At the r2SCAN level, monoclinic Cu3Na2O4 [C2/m, No. 12] shows a me* of 2.80 m_0.
At the r2SCAN level, orthorhombic NiScGe [Pnma, No. 62] shows a magnitude of CQ(Ni) of 9.40 MHz, a highest nuclear quadrupole resonance frequency of nickel of 5.14 MHz, a zz component of the Ge electric-field-gradient tensor in its principal axis system of 6.35 ×10²¹ V/m², an EFG asymmetry parameter η at the Ge site of 0.39, a magnitude of CQ(Ge) of 30.1 MHz and a highest nuclear quadrupole resonance frequency of germanium of 4.96 MHz.
According to PBEsol, Mg2Au4AlGa [P-3m1] (1 + 1 superlattice) has a computed energy band gap of 0.00 eV.
At the r2SCAN level, orthorhombic Rh2La3Si3 [Cmcm, No. 63] shows a lanthanum 5d density of states at the Fermi energy per eV per lanthanum atom of 0.78, a lanthanum 4f density of states at the Fermi energy per eV per lanthanum atom of 0.086, a rhodium 4d density of states at the Fermi energy per eV per rhodium atom of 0.52 and a silicon 3p density of states at the Fermi energy per eV per silicon atom of 0.38.
According to r2SCAN, rhombohedral Sn2Au9Sr [R-3m, No. 166] has an optical reflectivity R at 450 nm of 57 %, an optical reflectivity R at 550 nm of 56 %, an optical reflectivity R at 633 nm of 63 % and an optical reflectivity R at 650 nm of 64 %.
At the vdW-DF2 level, tetragonal Pd7ZrAs2(100) surface [I4/mmm, No. 139] (t_film = 8.1 Å) shows a work function φ of 4.92 eV.
At the r2SCAN level, monoclinic Co2Tb4C3 [P2/m, No. 10] shows a cell volume per atom of 17.9 Å³/atom.
At the r2SCAN level, cubic AlCoMnTa [F-43m, No. 216] shows a cell length a of 5.900 Å, a crystallographic density Dx of 10.41 g/cm3, a mean nearest-neighbor separation of 2.555 Å, a minimum distance from Co to its nearest neighbors of 2.555 Å and a longest Co–neighbour distance in the first coordination sphere of 2.555 Å.
At the PBEsol+SOC level, tetragonal SnCdAg [I4mm, No. 107] (remark: doubtful: it includes the strain energy of another functional's geometry) shows an enthalpy of formation of 0.02 eV/atom.
At the LDA level, orthorhombic ZnHgBeTe3(010) surface [Imm2, No. 44] (t_film = 8.5 Å) shows a valence band maximum below the vacuum level of 5.11 eV.
At the r2SCAN level, tetragonal Fe5SiB2(101) surface [I4/mcm, No. 140] (half a plane of Si termination above Fe) shows a work function φ of 4.53 eV.
According to r2SCAN, orthorhombic Al4Zn2Ca [Cmmm, No. 65] has a nearest-neighbour spacing d(Zn–Zn) of 2.45 Å, a Zn–Al nearest-neighbor distance of 2.56 Å and a Ca–Zn nearest-neighbor distance of 3.16 Å.